Computed values

Crystal; Space group; Theory; Result
MgMnF₄; #14; r²SCAN+U; "field gradient Vzz (Mg) 0.51 ×10²¹ V/m²; field gradient's asymmetry (Mg) 0.96; quadrupole coupling size (Mg) 2.46 MHz; highest NQR line (Mg) 0.657 MHz; field gradient Vzz (Mn) 3.74 ×10²¹ V/m²; field gradient's asymmetry (Mn) 0.16"
Rb2SrMgI6; R-3; r²SCAN+rVV10; "field gradient Vzz (Rb) 1.98 ×10²¹ V/m²; field gradient's asymmetry (Rb) 0.00; quadrupole coupling size (Rb) 6.40 MHz; highest NQR line (Rb) 3.20 MHz; field gradient Vzz (Sr) 1.51 ×10²¹ V/m²; field gradient's asymmetry (Sr) 0.00"